DFT results

Task: estimate the rVV10 result for monoclinic SnTaTe6Zr (Cm, #8).
Answer: unit cell volume (18 atoms) 570.3 Å³